Computed values

Within DFT-r2SCAN, Zr12TiZn3 (space group P4/mmm) is found to have an average Bader volume of Zr of 20.6 Å3, an average Bader volume of Ti of 17.8 Å3 and an average Bader volume of Zn of 23.1 Å3.